First-principles data

Formula, Space group, Functional, Result
Nb2CSb MAX phase, P63/mmc, HISS, volume of the unit cell (8 atoms) 124.2 Å³
KSbI4, C2/m, r2SCAN+rVV10, volume of the unit cell (Z = 2) 510.5 Å³; volume per atom 42.54 Å³